- rhombohedral MgSrSbI (#166): DFT-HSE06 calculated band gap 2.0 eV
- AlPSnS (P3m1): rev-vdW-DF2 (remark: without LO-TO splitting) highest zone-center phonon frequency 377 cm⁻¹
- NiZn2Ga (P63/mmc): DFT-r2SCAN interband ε2 (3 eV) 18, interband ε2 (5 eV) 10
- rhombohedral FeTb7I12 (#148), (10-10) facet, I-terminated, with I, I, Tb, I, Tb, I, I, Tb and TbFe beneath: r2SCAN+rVV10 (remark: 4f moments left out) moment within spheres of topmost atoms (Fe) 0.56 μB